{"compound": "Mg3CaLi2", "space_group": "P6/mmm, No. 191", "system": "element: Ca", "method": "PET-MAD, harmonic (on a structure that the potential relaxed and DFT didn't)", "frequency of the softest zone-centre optic mode with a machine-learning interatomic potential (negative when imaginary) [cm^-1]": 62, "highest Γ-point phonon frequency without LO-TO splitting (machine-learning potential) [cm^-1]": 367, "lowest phonon frequency at cell-doubling wavevectors from a machine-learning potential (negative if imaginary) [cm^-1]": 48, "largest imaginary phonon frequency from a machine-learning potential (given as negative, 0 if none) [cm^-1]": 0, "MLIP maximum phonon frequency [cm^-1]": 391, "MLIP-predicted mean phonon wavenumber [cm^-1]": 191}
{"compound": "TiZrTe4", "space_group": "P-3m1, No. 164", "method": "PET-MAD, harmonic (on a structure that the potential relaxed and DFT didn't)", "frequency of the softest zone-centre optic mode with a machine-learning interatomic potential (negative when imaginary) [cm^-1]": 20, "highest Γ-point phonon frequency without LO-TO splitting (machine-learning potential) [cm^-1]": 254, "lowest phonon frequency at cell-doubling wavevectors from a machine-learning potential (negative if imaginary) [cm^-1]": 13, "largest imaginary phonon frequency from a machine-learning potential (given as negative, 0 if none) [cm^-1]": 0, "MLIP maximum phonon frequency [cm^-1]": 254, "MLIP-predicted mean phonon wavenumber [cm^-1]": 114}
{"compound": "Be2LiNa3F8", "space_group": "P2_1/c, No. 14", "system": "element: Li", "method": "a learned potential, harmonic, on a structure that the potential relaxed and DFT didn't", "frequency of the softest zone-centre optic mode with a machine-learning interatomic potential (negative when imaginary) [cm^-1]": 68, "highest Γ-point phonon frequency without LO-TO splitting (machine-learning potential) [cm^-1]": 894, "lowest phonon frequency at cell-doubling wavevectors from a machine-learning potential (negative if imaginary) [cm^-1]": 43, "largest imaginary phonon frequency from a machine-learning potential (given as negative, 0 if none) [cm^-1]": 0, "MLIP maximum phonon frequency [cm^-1]": 977, "MLIP-predicted mean phonon wavenumber [cm^-1]": 347}
{"compound": "OsHfGe", "space_group": "Pnma, No. 62", "system": "element: Ge", "method": "a learned potential, harmonic, on a structure that the potential relaxed and DFT didn't", "frequency of the softest zone-centre optic mode with a machine-learning interatomic potential (negative when imaginary) [cm^-1]": 63, "highest Γ-point phonon frequency without LO-TO splitting (machine-learning potential) [cm^-1]": 284, "lowest phonon frequency at cell-doubling wavevectors from a machine-learning potential (negative if imaginary) [cm^-1]": 49, "largest imaginary phonon frequency from a machine-learning potential (given as negative, 0 if none) [cm^-1]": 0, "MLIP maximum phonon frequency [cm^-1]": 284, "MLIP-predicted mean phonon wavenumber [cm^-1]": 161}
{"compound": "Sr2LiNTe", "space_group": "P4/mmm, No. 123", "system": "element: Sr", "method": "PET-MAD, harmonic (on a structure that the potential relaxed and DFT didn't)", "frequency of the softest zone-centre optic mode with a machine-learning interatomic potential (negative when imaginary) [cm^-1]": 84, "highest Γ-point phonon frequency without LO-TO splitting (machine-learning potential) [cm^-1]": 353, "lowest phonon frequency at cell-doubling wavevectors from a machine-learning potential (negative if imaginary) [cm^-1]": 43, "largest imaginary phonon frequency from a machine-learning potential (given as negative, 0 if none) [cm^-1]": 0, "MLIP maximum phonon frequency [cm^-1]": 461, "MLIP-predicted mean phonon wavenumber [cm^-1]": 190}
{"compound": "BaRbAs", "space_group": "P6_3/mmc, No. 194", "system": "element: Ba", "method": "PET-OMAD, harmonic (on a structure that the potential relaxed and DFT didn't)", "frequency of the softest zone-centre optic mode with a machine-learning interatomic potential (negative when imaginary) [cm^-1]": 23, "highest Γ-point phonon frequency without LO-TO splitting (machine-learning potential) [cm^-1]": 123, "lowest phonon frequency at cell-doubling wavevectors from a machine-learning potential (negative if imaginary) [cm^-1]": 13, "largest imaginary phonon frequency from a machine-learning potential (given as negative, 0 if none) [cm^-1]": 0, "MLIP maximum phonon frequency [cm^-1]": 148, "MLIP-predicted mean phonon wavenumber [cm^-1]": 80}
{"compound": "NbNBr", "space_group": "Pmmn", "system": "element: Br", "method": "PET-MAD, harmonic (on a structure that the potential relaxed and DFT didn't)", "frequency of the softest zone-centre optic mode with a machine-learning interatomic potential (negative when imaginary) [cm^-1]": 69, "highest Γ-point phonon frequency without LO-TO splitting (machine-learning potential) [cm^-1]": 597, "lowest phonon frequency at cell-doubling wavevectors from a machine-learning potential (negative if imaginary) [cm^-1]": -99, "largest imaginary phonon frequency from a machine-learning potential (given as negative, 0 if none) [cm^-1]": -99, "MLIP maximum phonon frequency [cm^-1]": 641}
{"compound": "NBrO2F4", "space_group": "C2/m, No. 12", "method": "a learned potential, harmonic, on a structure that the potential relaxed and DFT didn't", "frequency of the softest zone-centre optic mode with a machine-learning interatomic potential (negative when imaginary) [cm^-1]": 47, "highest Γ-point phonon frequency without LO-TO splitting (machine-learning potential) [cm^-1]": 2439, "lowest phonon frequency at cell-doubling wavevectors from a machine-learning potential (negative if imaginary) [cm^-1]": 32, "largest imaginary phonon frequency from a machine-learning potential (given as negative, 0 if none) [cm^-1]": 0, "MLIP maximum phonon frequency [cm^-1]": 2462, "MLIP-predicted mean phonon wavenumber [cm^-1]": 393}
{"compound": "HfOsAs", "space_group": "P-62m", "method": "a learned potential, harmonic, on a structure that the potential relaxed and DFT didn't", "frequency of the softest zone-centre optic mode with a machine-learning interatomic potential (negative when imaginary) [cm^-1]": 16, "highest Γ-point phonon frequency without LO-TO splitting (machine-learning potential) [cm^-1]": 264, "lowest phonon frequency at cell-doubling wavevectors from a machine-learning potential (negative if imaginary) [cm^-1]": -28, "largest imaginary phonon frequency from a machine-learning potential (given as negative, 0 if none) [cm^-1]": -28, "MLIP maximum phonon frequency [cm^-1]": 278}
{"compound": "Hg6K2S7", "space_group": "P-42_1m, No. 113", "system": "element: K", "method": "a learned potential, harmonic, on a structure that the potential relaxed and DFT didn't", "frequency of the softest zone-centre optic mode with a machine-learning interatomic potential (negative when imaginary) [cm^-1]": 14, "highest Γ-point phonon frequency without LO-TO splitting (machine-learning potential) [cm^-1]": 370, "lowest phonon frequency at cell-doubling wavevectors from a machine-learning potential (negative if imaginary) [cm^-1]": 15, "largest imaginary phonon frequency from a machine-learning potential (given as negative, 0 if none) [cm^-1]": 0, "MLIP maximum phonon frequency [cm^-1]": 374, "MLIP-predicted mean phonon wavenumber [cm^-1]": 147}
{"compound": "RbTe4", "space_group": "P2_1/c, No. 14", "method": "a learned potential, harmonic, on a structure that the potential relaxed and DFT didn't", "frequency of the softest zone-centre optic mode with a machine-learning interatomic potential (negative when imaginary) [cm^-1]": 22, "highest Γ-point phonon frequency without LO-TO splitting (machine-learning potential) [cm^-1]": 171, "lowest phonon frequency at cell-doubling wavevectors from a machine-learning potential (negative if imaginary) [cm^-1]": 15, "MLIP maximum phonon frequency [cm^-1]": 172, "MLIP-predicted mean phonon wavenumber [cm^-1]": 83, "first phononic band gap edge ratio from a machine-learned interatomic potential (upper/lower, 1 when there is no gap)": 1.06}
{"compound": "Sn2BeW3Hf3", "space_group": "P-62m, No. 189", "system": "element: Sn", "method": "a learned potential, harmonic, on a structure that the potential relaxed and DFT didn't", "frequency of the softest zone-centre optic mode with a machine-learning interatomic potential (negative when imaginary) [cm^-1]": 31, "highest Γ-point phonon frequency without LO-TO splitting (machine-learning potential) [cm^-1]": 628, "lowest phonon frequency at cell-doubling wavevectors from a machine-learning potential (negative if imaginary) [cm^-1]": -5, "largest imaginary phonon frequency from a machine-learning potential (given as negative, 0 if none) [cm^-1]": -10, "MLIP maximum phonon frequency [cm^-1]": 636}
{"compound": "Ag2GaTe2I", "space_group": "I-4m2", "system": "element: Ag", "method": "a learned potential, harmonic, on a structure that the potential relaxed and DFT didn't", "frequency of the softest zone-centre optic mode with a machine-learning interatomic potential (negative when imaginary) [cm^-1]": 23, "highest Γ-point phonon frequency without LO-TO splitting (machine-learning potential) [cm^-1]": 234, "lowest phonon frequency at cell-doubling wavevectors from a machine-learning potential (negative if imaginary) [cm^-1]": 14, "largest imaginary phonon frequency from a machine-learning potential (given as negative, 0 if none) [cm^-1]": 0, "MLIP maximum phonon frequency [cm^-1]": 239, "MLIP-predicted mean phonon wavenumber [cm^-1]": 105}
{"compound": "Rh2KTe2", "space_group": "I4/mmm, No. 139", "system": "element: Te", "method": "a learned potential, harmonic, on a structure that the potential relaxed and DFT didn't", "frequency of the softest zone-centre optic mode with a machine-learning interatomic potential (negative when imaginary) [cm^-1]": 71, "highest Γ-point phonon frequency without LO-TO splitting (machine-learning potential) [cm^-1]": 212, "lowest phonon frequency at cell-doubling wavevectors from a machine-learning potential (negative if imaginary) [cm^-1]": -19, "largest imaginary phonon frequency from a machine-learning potential (given as negative, 0 if none) [cm^-1]": -19, "MLIP maximum phonon frequency [cm^-1]": 223}
{"compound": "AuNaF4", "space_group": "I4/mcm, No. 140", "system": "element: Na", "method": "a learned potential, harmonic, on a structure that the potential relaxed and DFT didn't", "frequency of the softest zone-centre optic mode with a machine-learning interatomic potential (negative when imaginary) [cm^-1]": 58, "highest Γ-point phonon frequency without LO-TO splitting (machine-learning potential) [cm^-1]": 609, "lowest phonon frequency at cell-doubling wavevectors from a machine-learning potential (negative if imaginary) [cm^-1]": 49, "largest imaginary phonon frequency from a machine-learning potential (given as negative, 0 if none) [cm^-1]": 0, "MLIP maximum phonon frequency [cm^-1]": 657, "MLIP-predicted mean phonon wavenumber [cm^-1]": 267}
{"compound": "ScPb3F9", "space_group": "R-3, No. 148", "method": "a learned potential, harmonic, on a structure that the potential relaxed and DFT didn't", "frequency of the softest zone-centre optic mode with a machine-learning interatomic potential (negative when imaginary) [cm^-1]": 33, "highest Γ-point phonon frequency without LO-TO splitting (machine-learning potential) [cm^-1]": 529, "lowest phonon frequency at cell-doubling wavevectors from a machine-learning potential (negative if imaginary) [cm^-1]": 17, "largest imaginary phonon frequency from a machine-learning potential (given as negative, 0 if none) [cm^-1]": 0, "MLIP maximum phonon frequency [cm^-1]": 567, "MLIP-predicted mean phonon wavenumber [cm^-1]": 206}